Task: estimate the r2SCAN+rVV10 result for Sr3Ga2As4 [C2/c].
Answer: crystallographic density Dx 4.86 g/cm³, formation energy ΔEcp relative to the most competing phases -7 meV per atom and cohesive energy per atom 3.74 eV/atom
In the lab, it shows a density of 4.847 g/cm³ (single crystal, 200 K, calculated from X-ray cell).

Q: What does DFT-PBEsol give for Mg7Li [P-6m2]?
A: The calculated band gap Eg is 0.00 eV.

Q: What does r2SCAN+rVV10 give for B6O(01-12) on top of ZnO(11-20)?
A: The ideal work of separation (W_sep) is 3.07 J m-2, the shortest interatomic distance across the interface is 1.46 Å and the interface dipole is 1.17 eV.

Q: What does DFT-r2SCAN give for tetragonal Ta5Si3?
A: The rigidity modulus is 124 GPa and the Young's modulus is 315 GPa.

Task: estimate the DFT-HSE06 result for a native Si interstitial (Si_i) in 4H-SiC (remark: further charges may be stable).
Answer: charge-state transition level (2+/4+) referenced to the VBM 1.18 eV, charge-state transition level (2+/4+) under the CBM 1.96 eV, charge-state transition level (0/2+) referenced to the VBM 2.49 eV and charge-state transition level (0/2+) under the CBM 0.65 eV

Task: estimate the DFT-r2SCAN result for Mg6Ga8Al [R-3].
Answer: optical absorption per unit volume of a small spherical particle in water between 400 and 700 nm 9.5 μm²/μm³ and optical absorption per unit volume of a small spherical particle in water between 700 and 1350 nm 1.4 μm²/μm³

Q: What does r2SCAN+U shifted to the HSE06 gap give for Bi2FeTiO6 [P1]?
A: The refractive index in the long-wavelength limit is 2.47, the ε_inf is 6.08, the index of refraction n for 589 nm light is 2.62, the birefringence Δn at long wavelengths is 0.102, the birefringence at a wavelength of 589 nm is 0.134 and the direct-transition absorption onset at α = 1 × 10⁴ cm⁻¹ is 2.52 eV.

Q: What does DFT-r2SCAN give for LaZr8 [I4/mmm]?
A: The number of interstitial electrons per formula unit is 0.05.

Task: estimate the DFT-r2SCAN result for Y6NiAs2 [P-62m].
Answer: 11 component of the elastic stiffness tensor in Voigt notation 115 GPa, 12 component of the elastic stiffness tensor in Voigt notation 45.6 GPa, 13 component of the elastic stiffness tensor in Voigt notation 46.4 GPa, 33 component of the elastic stiffness tensor in Voigt notation 107 GPa and 44 component of the elastic stiffness tensor in Voigt notation 48.6 GPa

Task: estimate the r2SCAN+rVV10 result for C10H14F6N2O4V2 [P-1].
Answer: magnetic moment on the vanadium atom 0.72 Bohr magnetons

Q: What does DFT-HSE06 give for a native Zr interstitial (Zr_i) in Hf7ZrO16 [P1] (remark: further charges may be stable)?
A: The charge-state transition level (0/+) referenced to the VBM is 4.22 eV and the charge-state transition level (0/+) under the CBM is 1.69 eV.

Task: estimate the r2SCAN+rVV10 result for In4Se3S [P63mc] (at 300 K).
Answer: median group velocity vg of the heat carriers in the most thermally resistive direction 1.1 km s⁻¹ and median lifetime of the phonons responsible for heat conduction along the hardest heat-flow direction 84 ps

Q: What does DFT-r2SCAN give for CsK2CoO2 [I4/mmm]?
A: The crystallographic density Dx is 3.72 g/cm³.

Task: estimate the r2SCAN+rVV10 result for BiIn2Te3 [P-3m1].
Answer: formation energy per atom -0.31 eV/atom

Q: What does r2SCAN+rVV10 give for Bi2Sb2Te [R-3m]?
A: The crystallographic density Dx is 8.26 g/cm³, the formation energy ΔEcp relative to the most competing phases is 94 meV per atom, the cohesive energy per atom is 2.64 eV/atom and the density of states at the Fermi level is 0.60 per eV per atom.

Task: estimate the DFT-r2SCAN result for Ru4Co2PdNi [Amm2].
Answer: B0 249 GPa

Q: What does r2SCAN+U give for Ag4Cu3F10 [Immm]?
A: The distance to the convex hull is 51 meV per atom and the crystallographic density Dx is 6.10 g/cm³.

Q: What does r2SCAN+rVV10 give for PbSe(111) on top of Bi2Se3(0001)?
A: The ideal work of separation (W_sep) is 0.341 J m-2 and the shortest interatomic distance across the interface is 3.39 Å.

Task: estimate the DFT-HSE06 result for a Ti vacancy (V_Ti) in SrCaTi2O6 [Pmc21].
Answer: charge-state transition level (0/2+) referenced to the VBM 1.34 eV, charge-state transition level (0/2+) under the CBM 2.54 eV, charge-state transition level (4-/0) referenced to the VBM 1.56 eV and charge-state transition level (4-/0) under the CBM 2.32 eV

Q: What does DFT-r2SCAN give for Ti4Au3Al2 [C2/m]?
A: The resistivity–mean free path product along the worst axis is 31.8 ×10⁻¹⁶ Ω m².

Task: estimate the DFT-HSE06 result for RbKLi2Se2 [P4mm].
Answer: calculated band gap Eg 3.44 eV

Q: What does r2SCAN+rVV10 give for CsMgCl3 [P63/mmc] (T/K = 300)?
A: The κL ∥ a (within one 100 nm grain) is 0.55 W/m-K, the lattice thermal conductivity κL of an individual 100 nm crystallite along the b axis is 0.55 W/m-K and the lattice thermal conductivity κL of an individual 100 nm crystallite along the c axis is 3.8 W/m-K.

Task: estimate the DFT-r2SCAN result for Li4GeTcO6 [C2].
Answer: me* 5.40 m_e

Q: What does DFT-PBEsol give for MgLa2GaN [P4/mmm]?
A: The crystallographic density Dx is 5.819 g/cm³, the mean NN distance is 2.536 Å, the unit-cell parameter a is 5.059 Å, the unit-cell edge length c is 4.302 Å and the ⟨d⟩ from the Ga site to its 12 NNs is 3.406 Å.

Q: What does DFT-PBEsol give for CuAgSiSSe2 [P21]?
A: The cell volume per atom is 20.8 Å3/atom.

Q: What does DFT-r2SCAN give for Ag2Sc2PuS6 [C2/m]?
A: The distance to the convex hull is 29 meV per atom, the cohesive energy per atom is 4.67 eV/atom, the crystallographic density Dx is 5.06 g/cm³ and the formation energy with SOC is -1.515 eV/atom.

Q: What does DFT-r2SCAN give for SrGaS3 [P-1]?
A: The ω_max is 438 cm-1, the average phonon frequency ⟨ω⟩ is 196 cm-1, the Debye temperature from the mean phonon frequency is 375 K, the largest frequency gap in the phonon band structure is 47 cm-1, the ZPVE is 36.4 meV per atom and the specific heat at constant volume at 298 K is 0.448 J g⁻¹ K⁻¹.

Task: estimate the DFT-r2SCAN result for TiTaFe4 [F-43m].
Answer: magnetisation μ0M 1.06 T and spin polarisation at the Fermi level -11 %

Q: What does DFT-PBEsol give for the (1 1 0) face of TiW2Co [Fm-3m]?
A: The workfunction is 4.66 eV.

Task: estimate the r2SCAN+rVV10 result for MgSeO3 [P-1].
Answer: calculated band gap Eg 4.24 eV

Task: estimate the DFT-HSE06 result for In2SnSiP4 [Fmm2].
Answer: calculated Eg^SOC 0.00 eV

Q: What does DFT-PBEsol give for Pb3SnS4 [R-3m] (+1.2% biaxial strain parallel to (0001))?
A: The calculated band gap Eg is 0.00 eV.